| Crystal | Space group | Method | Remark | Result |
|---|---|---|---|---|
| PdAg2Zn6 | P-62m | DFT-r2SCAN | - | volume-normalized absorption cross section of a small nanosphere in water (400–700 nm) 16 μm²/μm³; volume-normalized absorption cross section of a small nanosphere in water (700–1350 nm) 2.4 μm²/μm³ |
| Bi2(SO4)3 | C2/c | DFT-r2SCAN | has imaginary modes | optical dielectric constant 2.80; refractive index n 1.67; birefringence 0.035; below-gap reflectance 0.063; electronic polarizability α_e 26.2 Å³ per formula unit; highest polar longitudinal optical phonon frequency 1225 cm-1 |